Computed values

r2SCAN+U run on SrMgVF6 (P-31c), at 300 K finished: phonon frequency below which 50% of the heat is carried = 56 cm-1, phonon frequency below which 90% of the heat is carried = 136 cm-1
r2SCAN+U run on Sr₂La₃Co₄FeO₁₅ (R3m) finished: worst-axis resistivity scaling figure of merit ρ_0 × λ = 57.4 ×10⁻¹⁶ Ω m², spin polarisation of the current = 100 %
r²SCAN run on NbVSi₄ (P2) finished: DOS at E_F = 0.44 per eV per atom
r²SCAN run on Sc₂IrNi₂Pt (C2/c) finished: min. Ni–1NN distance = 2.390 angstrom, distance from Ni to its farthest first-shell neighbor = 3.048 angstrom
r²SCAN run on SrCaB5O9Cl·H2O (P1) (remark: signs depend on the cell's orientation) finished: piezoelectric polarisation per unit strain, e21 = 1.61 C m⁻², piezoelectric polarisation per unit strain, e22 = -0.73 C m⁻², piezoelectric polarisation per unit strain, e23 = 0.71 C m⁻², piezoelectric polarisation per unit strain, e24 = 0.24 C m⁻², piezoelectric polarisation per unit strain, e25 = 0.10 C m⁻², piezoelectric polarisation per unit strain, e26 = -0.15 C m⁻²
HSE06 run on Sr2RhO3 (Immm), (101) surface, ending in Sr over O, from the bulk band edges finished: CBM depth below vacuum = 0.98 eV
r²SCAN run on Y₂NiB₁₀ (Pbam) finished: ω_p = 3.15 eV, RMS Fermi velocity = 4.80 ×10⁵ m/s, resistivity–mean free path product (ρλ) = 26.1 ×10⁻¹⁶ Ω m², minimum plasma frequency = 2.69 eV, maximum Drude plasma frequency = 3.41 eV, resistivity scaling figure of merit ρλ for the best axis = 21.9 ×10⁻¹⁶ Ω m²
r2SCAN+D3(BJ) run on WSnMo₂S₈ (P6̄m2) finished: lowest Γ-point phonon frequency excluding acoustic modes (imaginary reported as negative) = 18.27 cm-1
r²SCAN run on ordered Sr₄.₅Ca₀.₅Si₃ (I4/m) finished: ΔE_f = -0.49 eV per atom
r²SCAN run on BaC₂O₄ (barium oxalate) (P1̄) finished: V_zz(Ba) = 9.45 ×10²¹ V/m², quadrupole asymmetry parameter for barium = 0.43, absolute value of the nuclear quadrupole coupling constant of barium = 53.9 MHz, highest Ba NQR frequency = 27.8 MHz
r2SCAN+U run on Fe₂(SeO₃)₃ (ferric selenite) (P6₃/m), at a temperature of 300 K finished: κ_L,a = 1.7 W/mK, LTC along the b-axis = 1.7 W/mK, lattice thermal conductivity along the c axis = 6.1 W/mK
r²SCAN run on Ca₂Au₃Zn₄Al (P4̄m2) finished: worst-axis resistivity scaling figure of merit ρ_0 × λ = 22.9 ×10⁻¹⁶ Ω m²
WC run on Pd₂NiAu (P4/mmm), Ag_Au, 25% Ag substitution finished: electronic DOS in a window of about ±0.4 eV centered on the Fermi energy = 1.086 states/eV per atom, spin polarization around the Fermi energy = -57.00 %, net spin magnetization integrated over the cell = 5.615 Bohr magnetons, largest on-site spin moment = 0.910 Bohr magnetons
r²SCAN run on K₃Bi₂PaO₉ (P3̄m1) finished: energy above hull (E_hull) = 24 meV atom⁻¹, E_coh per atom = 4.58 eV per atom, density = 6.65 g cm⁻³, formation energy per atom including spin-orbit coupling = -1.921 eV per atom
PBEsol run on CsIBr₂ (cesium dibromoiodide) (R3̄m) finished: lowest Γ-point phonon frequency excluding acoustic modes (imaginary reported as negative) = 35.33 cm-1, average electronic part of the relative permittivity = 3.967, mean long-wavelength refractive index = 1.992, double refraction (n_e − n_o) = 0.612
r²SCAN run on MnAu3Zn4 (I4/mmm) finished: electron occupation of the 3d subshell per manganese atom = 5.7, barycentre of the filled part of the Mn 3d band referenced to the Fermi energy = -3.57 eV, electron occupation of the 5d subshell per gold atom = 9.8, barycentre of the filled part of the Au 5d band referenced to the Fermi energy = -5.31 eV, electron occupation of the 3d subshell per zinc atom = 10, barycentre of the filled part of the Zn 3d band referenced to the Fermi energy = -7.94 eV